[DFT-HSE06] titanium dioxide (TiO₂) (P3̄1m, no. 162): calculated direct band gap = 3.56 eV, crystallographic density Dx = 4.39 g/cm³, energy above the convex hull of competing phases = 115 meV per atom [measured: TiO2 (anatase, I41/amd): smallest direct gap 3.5 eV; TiO2 (rutile, P42/mnm): density 4.26 g/cm³ (white pigment)]